Compound  Space group  Case  Theory  κL,a [W/(m·K)]  Lattice thermal conductivity along the b axis [W/(m·K)]  κph ∥ c [W/(m·K)]
Hg2Ge2AsP3  #5  300 K  DFT-r2SCAN  1.9  1.9  2.0
BaSrCuO3  #12  300 K  DFT-r2SCAN  5.6  6.4  4.4